| Compound | Space group | Method | 50 K vibrational entropy [J/(mol K)] | 100 K vibrational entropy [J/(mol K)] | 200 K vibrational entropy [J/(mol K)] | 298 K vibrational entropy [J/(mol K)] | 600 K vibrational entropy [J/(mol K)] | 1000 K vibrational entropy [J/(mol K)] |
|---|---|---|---|---|---|---|---|---|
| Sc4BCl6 | Pbam | r2SCAN | 20 | 81 | 207 | 299 | 480 | 617 |